1. antimony pentoxide (space group C2/c, No. 15): diffusion Monte Carlo on cohesion (with LDA's fixed nodes) E_coh (DMC) 4.25 eV per atom [experimental value: cohesive energy = 4.2 eV per atom]